Calculated properties

DFT-PBEsol gives tetragonal VIr a unit cell volume of 26.89 Å³ and a number of formula units Z of 1.
DFT-PBEsol gives rock-salt ScS in Fm-3m a unit cell volume (8 atoms) of 136.3 Å³ and a volume per atom of 17.04 Å³.